Calculated properties

crystal; space group; system; method; remark; result
MoF3; Pm-3m; -; r2SCAN+U; without LO-TO splitting; highest-frequency Γ mode without LO–TO splitting 509 cm-1
bulk Janus 3R-molybdenum sulfide selenide; -; point defect Re_Mo; r2SCAN+rVV10 with HSE06 band edges; -; "(+/0) level relative to the valence band maximum 1.19 eV; (+/0) level's depth below the conduction band minimum 0.19 eV"
BaYCuTe2Se; Cmcm; point defect K_Ba, in the growth that favours it most; r2SCAN+rVV10 with HSE06 band edges; -; defect formation energy with E_F halfway between the VBM and CBM 0.06 eV
lithium hexafluorogermanate; P-31m; on the lattice of Li2PbF6; HSE06+BSE; -; "binding energy E_b of the lowest-energy direct exciton 2.953 eV; energy of the lowest optically active exciton 5.844 eV; BSE refractive index at 589 nm 1.488"
Gd2W2O9; P-1; -; r2SCAN and HSE06; -; "wavenumber ν̃ of the most intense IR line 764 cm-1; band strength A of the most intense IR absorption 1144 km/mol; total infrared absorption intensity 13573 km/mol; ω_LO,max 938 cm-1"
selenium monosulfide; Fddd; -; DFT (r2SCAN); -; r2SCAN E_g w/o SOC 1.32 eV
tantalum disilicide; P3_112; vanadium substituting for Si, 1 in 18; hybrid DFT (HSE06); -; D(E) averaged from about 0.4 eV below to about 0.4 eV above E_F 0.264 states/eV per atom
Pd2As2O7; C2/c; -; DFT (r2SCAN); -; "bulk-to-shear modulus ratio 2.10; speed of sound (longitudinal) 4.10 km s⁻¹; S-wave velocity V_S 2.21 km s⁻¹; Debye sound velocity v_D 2.47 km s⁻¹; Debye temperature 309 K; minimum lattice contribution to the thermal conductivity 0.84 W/mK"
Sc4InAl3N8; R3m; -; r2SCAN+D3(BJ); -; hole effective mass (harmonic mean over directions) 0.606 mₑ
Mg2Pd2Ga; Immm; -; DFT (r2SCAN); -; enthalpy of formation -0.6 eV per atom
Cs2Cu2TiSnO6; P2/c; -; r2SCAN+rVV10; -; "density ρ 4.73 g/cm^3; formation energy ΔE_cp relative to the most competing phases 110 meV per atom; cohesive energy per atom 4.79 eV per atom"
HgZnSe2; Pmn21; holes; r2SCAN + SOC; The undoped crystal's own electrons and holes change the coefficient by 10 μV/K or more up to 10¹⁹ per cm³ at 600 K and up to 10¹⁹ at 900 K, and the second set's often at heavier doping and lower temperature too. Those values, of which some even have their sign reversed, hang on the gap, and on giving electrons and holes the same relaxation time. r2SCAN usually makes a gap too narrow; "peak τ-scaled power factor σS²/τ at 300 K 6.6 ×10¹⁰ W/(m K² s); peak τ-scaled power factor σS²/τ at 900 K 32 ×10¹⁰ W/(m K² s)"
AlSiP3; Pnma; -; hybrid DFT (HSE06); -; calculated band gap 0.9 eV
gallium nitride; -; Mn_Ga-N_i pair; hybrid DFT (HSE06); shallow levels aren't counted; "maximum stable charge 2 e; lowest stable charge state q_min -1 e"
MgCd2ZnTe4; I-4; -; DFT (r2SCAN); -; "density ρ 5.17 g/cm^3; formation energy ΔE_cp relative to the most competing phases 8 meV per atom; cohesive energy per atom 2.48 eV per atom"
TiNb2Si2; P4/mbm; -; DFT (r2SCAN); -; "average atomic basin volume of titanium from Bader analysis 11.2 Å³; average atomic basin volume of niobium from Bader analysis 15.8 Å³; average atomic basin volume of silicon from Bader analysis 17.5 Å³"
TiVCP; P6_3mc; -; DFT (r2SCAN); -; "G 156 GPa; Young's modulus E 376 GPa; Poisson's ratio σ 0.21; density ρ 5.02 g/cm^3; K 215 GPa; universal anisotropic index 0.30"
CoPtPdCu; F-43m; -; EAM (force field); without LO-TO splitting; highest-frequency Γ mode without LO–TO splitting 227 cm-1
α-quartz silica; P3_221; C_O-V_O pair; hybrid DFT (HSE06); C_O–v_O(+1) has rearranged away from the named sites; E_bind for C_O[+] + V_O[0] → (C_O–V_O)[+] (energy cost of separating the pair) 3.03 eV
RbAg(NO3)2; P2_1/c; -; DFT (r2SCAN); without LO-TO splitting; highest-frequency Γ mode without LO–TO splitting 1465 cm-1
Sc4Pb3Ge; Cm; -; DFT (r2SCAN); -; enthalpy of formation -0.5 eV per atom
weberite-type La3TaO7; -; -; GW (G0W0 from r2SCAN); -; "quasiparticle weight at the valence band maximum 0.76; QP weight at the CBM 0.80"
Ba2FeCu3Ga10; Cm; -; DFT (r2SCAN); -; calculated band gap 0.0 eV
Sr4FeMoO8; C2/m; -; r2SCAN+U; -; elastic modulus c46 -4.5 GPa